Computed values

MACE-MPA-0 (machine-learned potential) predicts that In2Ga2Te3S (Fmm2, no. 42) has a conventional cell volume of 966.8 Å³ and a number of formula units Z of 4.
DFT-r2SCAN gives HfAlC2 (hafnium aluminum carbide) (R-3m, no. 166) a conventional cell volume (hexagonal axes) of 134.3 Å³ and a number of formula units Z of 3.
r2SCAN+rVV10 predicts that Y4SnSb2Se (P2/m) has a conventional cell volume of 226.4 Å³ and a number of atoms in the cell of 8.
Stillinger-Weber (force field) gives CdHg6Te7 (cadmium mercury telluride) (R3m, no. 160) a conventional cell volume (hexagonal axes) of 1417 Å³ and a number of atoms in the cell of 42.
DFT-PBEsol predicts that KCoO2 (P4/nmm) (remark: not the ground state) has a conventional cell volume of 113.3 Å³ and a number of formula units Z of 2.
DFT-r2SCAN gives Hg3Li (P63/mmc) a conventional cell volume (8 atoms) of 173.1 Å³.
rVV10 gives ReOF2 (C2/m, no. 12) a conventional cell volume of 226.6 Å³, a number of atoms in the cell of 16 and a volume per atom of 14.16 Å³.
PET-OMAD-S (machine-learned potential) predicts that RuSe2 (ruthenium selenide) (Pnnm, no. 58) has a conventional cell volume (Z = 2) of 107.5 Å³.
DFT-r2SCAN gives Mg5S4Te (I-4m2, no. 119) a conventional cell volume (20 atoms) of 492.3 Å³ and a volume per atom of 24.62 Å³.
DFT-r2SCAN predicts that Li4PaS4 (lithium protactinium sulfide) (C2/m, no. 12) has a conventional cell volume of 406.8 Å³ and a number of atoms in the cell of 18.
PET-OMat-S (machine-learned potential) gives In3FeIr4O14 (indium iron iridium oxide) (R-3m, no. 166) a conventional cell volume (hexagonal axes) of 774.0 Å³, a number of formula units Z of 3 and a volume per atom of 11.73 Å³.
DFT-PBE predicts that rock-salt SrS (Fm-3m, no. 225) has a conventional cell volume (8 atoms) of 222.9 Å³ and a volume per atom of 27.86 Å³.
DFT-PBEsol predicts that Ta3NbO10 (tantalum niobium oxide) (Pmm2, no. 25) has a conventional cell volume of 172.9 Å³ and a number of formula units Z of 1.
rev-vdW-DF2 gives In2ZrSe3 (P21/m) a conventional cell volume of 325.8 Å³ and a number of formula units Z of 2.
r2SCAN+rVV10 predicts that KIF6 (R-3) has a conventional cell volume (hexagonal axes) of 356.6 Å³, a number of formula units Z of 3 and a volume per atom of 14.86 Å³.
DFT-PBEsol gives Mg2MoN2Br (P-6m2, no. 187) a conventional cell volume (6 atoms) of 82.81 Å³ and a volume per atom of 13.80 Å³.